According to vdW-DF-cx, SmCrO3 (space group Pnma) has a volume of the conventional unit cell of 222.2 Å³, a number of atoms in the cell of 20 and a volume per atom of 11.11 Å³.
At the r2SCAN+rVV10 level, strontium manganite (SrMnO3) (space group Pm-3m) shows a volume of the conventional unit cell (5 atoms) of 54.00 Å³ and a volume per atom of 10.80 Å³.
At the LDA level, AgMoP2Se6 (space group C2) shows a volume of the conventional unit cell (20 atoms) of 450.9 Å³.
At the r2SCAN level, Pd4GeAs3 (space group Pm) shows a volume of the conventional unit cell (Z = 1) of 135.8 Å³ and a volume per atom of 16.98 Å³.
At the r2SCAN+U level, the niobium vanadium oxide Nb3V3O8 (space group Cm) shows a volume of the conventional unit cell (Z = 2) of 313.0 Å³ and a volume per atom of 11.18 Å³.
According to r2SCAN, orthorhombic-I zirconia has a volume of the conventional unit cell (24 atoms) of 283.4 Å³.
At the PBEsol level, CrZn6Ga6 intermetallic (space group C2/m) shows a volume of the conventional unit cell (Z = 2) of 404.7 Å³.
According to HSE06, ZrPd2Au intermetallic (space group I4/mmm) has a volume of the conventional unit cell (Z = 2) of 133.1 Å³ and a volume per atom of 16.64 Å³.